crystal, space group, functional, result
trigonal TiSn2C3, "P3m1, trigonal", GGA-PBEsol, unit cell volume (Z = 1) 85.62 Å³
orthorhombic FeWCoNi, "Cmme, orthorhombic", MACE-MPA-0 (machine-learned potential), unit cell volume (Z = 4) 189.2 Å³
monoclinic MoWS4, "C2/m, monoclinic", PET-MAD-S 1.6+D3(BJ) (machine-learned potential), conventional cell volume (24 atoms) 429.0 Å³
monoclinic SnF4, "C2/c, monoclinic", rVV10, cell volume V 233.3 Å³; number of formula units Z 4; volume per atom 11.66 Å³
monoclinic Hf4Si5Ge3, "Cm, monoclinic", HSE, conventional cell volume 403.3 Å³; number of formula units Z 2; volume per atom 16.80 Å³
vacancy-ordered double perovskite Rb2SnBr6, Fm-3m, r2SCAN+rVV10, unit cell volume (36 atoms) 1187 Å³
trigonal In4Se3S, "P3m1, trigonal", PBE+D3, cell volume 236.4 Å³; number of formula units Z 1
tetragonal GaNbO4, "P-421m, tetragonal", r²SCAN, unit cell volume 130.2 Å³; number of atoms in the cell 12
cubic TiNb3Co8Al4, "Pm-3m, cubic", MACE-MPA-0 (machine-learned potential), volume of the unit cell 205.6 Å³; number of formula units Z 1
trigonal Sr2H2O2ClBr, "P3m1, trigonal", SevenNet-0 (machine-learned potential), volume of the conventional unit cell (8 atoms) 160.8 Å³; volume per atom 20.10 Å³
rhombohedral LiVC2O6, "R32, rhombohedral", PET-OMat-S (machine-learned potential), conventional cell volume (hexagonal axes) 307.2 Å³; number of formula units Z 3
trigonal ZrSn2SSe5, "P3m1, trigonal", r2SCAN+rVV10, unit cell volume 229.5 Å³; number of atoms in the cell 9; volume per atom 25.50 Å³
rhombohedral Bi2ScAlO6, "R3, rhombohedral", HSE, "conventional cell volume (hexagonal axes, 30 atoms) 374.5 Å³"
hexagonal Er3CuAl3Si2, "P-62m, hexagonal", LDA, cell volume 158.9 Å³; number of atoms in the cell 9; volume per atom 17.66 Å³
orthorhombic PrScO3, -, PBE0, cell volume (20 atoms) 261.8 Å³; volume per atom 13.09 Å³
orthorhombic FrPdH, "Cmcm, orthorhombic", B1WC, unit cell volume 314.7 Å³; number of atoms in the cell 12
NiAs-type ZrTe, -, PET-OMat-S (machine-learned potential), unit-cell volume 96.21 Å³; number of atoms in the cell 4
orthorhombic Al2AsBi, "C222, orthorhombic", optB88-vdW, unit cell volume 665.4 Å³; number of formula units Z 6
monoclinic TiSn2SiO8, "C2/m, monoclinic", rigid-ion Morse (force field), unit cell volume (Z = 2) 255.1 Å³
VRh2, Cmcm, SevenNet-0 (machine-learned potential), unit cell volume 166.0 Å³; number of atoms in the cell 12
monoclinic MnIrCl6, "C2, monoclinic", LDA, unit cell volume (16 atoms) 329.2 Å³
In3AlP3Sb, Cm, PET-OMat-S+D3(BJ) (machine-learned potential), volume of the conventional unit cell 417.0 Å³; number of atoms in the cell 16
tetragonal Ti3CuZn2, "P4/mmm, tetragonal", HSE, cell volume (6 atoms) 91.30 Å³; volume per atom 15.22 Å³
Cu4Ga, I-42m, PET-OMat-S (machine-learned potential), unit cell volume 141.8 Å³; number of atoms in the cell 10